First-principles data

crystal; space group; theory; remark; largest atomic moment [μB]; magnetisation [T]; size of the spin polarisation at Fermi level [%]; lead of parallel spins over the best other order [meV per magnetic atom]
Ba2La3ZnS4; #139; r²SCAN; the magnetic order is undecided; 0.19; 0.04; 37; 2